Mg2RuAl intermetallic in Cmcm by PBEsol => unit cell volume 277.8 Å³, number of formula units Z 4, volume per atom 17.36 Å³
CdB21N21 in P-6 by r2SCAN+D4 => cell volume (Z = 1) 500.5 Å³, volume per atom 11.64 Å³
CrIr5 in Cmmm by r2SCAN => unit cell volume (12 atoms) 167.2 Å³
ordered Sr2.5Ca0.5Ga2As4 in C2 by r2SCAN+D3(BJ) => volume of the conventional unit cell 936.9 Å³, number of atoms in the cell 36
Cd5HgTe6 in C2/m by PBE => unit cell volume (Z = 2) 725.4 Å³
ordered PbZr0.5Ti0.5O3 in P4mm by MACE-MPA-0+D3(BJ) (machine-learned potential) => conventional cell volume (10 atoms) 138.2 Å³
double perovskite strontium zinc tungstate in P2_1/c by PET-OMAD-S (machine-learned potential) => volume of the unit cell (Z = 2) 247.9 Å³
LuScPt2Bi2 in R3m by PBE => unit cell volume (hexagonal axes, 18 atoms) 433.2 Å³
TiTaAlC in P-6m2 by r2SCAN => cell volume V 225.1 Å³, number of atoms in the cell 16
Li4ZnF6 (lithium zinc fluoride) in R3 by r2SCAN => unit cell volume (hexagonal axes, 33 atoms) 307.2 Å³, volume per atom 9.310 Å³
Pb4SSe2Te in Pmmm by LDA => conventional cell volume 220.9 Å³, number of formula units Z 1
MgAlB4 (magnesium aluminum boride) in Pbam by r2SCAN => cell volume 223.2 Å³, number of atoms in the cell 24